First-principles data

NbO6ScSr2 (C2/m), hole transport by r²SCAN + SOC => Seebeck coefficient S at T = 300 K and doping concentration 1e+18 cm⁻³ 719 uV/K, Seebeck coefficient S at T = 300 K and doping concentration 1e+19 cm⁻³ 521 uV/K, Seebeck coefficient S at T = 300 K and doping concentration 1e+20 cm⁻³ 327 uV/K, Seebeck coefficient S at T = 300 K and doping concentration 1e+21 cm⁻³ 157 uV/K
B6F2O11Sr3 (P21), electron transport by HSE06 + SOC => Seebeck coefficient S at T = 300 K and doping concentration 1e+18 cm⁻³ -427 uV/K, Seebeck coefficient S at T = 300 K and doping concentration 1e+19 cm⁻³ -235 uV/K, Seebeck coefficient S at T = 300 K and doping concentration 1e+20 cm⁻³ -80 uV/K